Crystal	Space group	Functional	Lowest optical phonon at the zone centre (negative if imaginary) [cm⁻¹]
cubic La4Se3S	No. 221	PET-OMAD-S (machine-learned potential)	50.49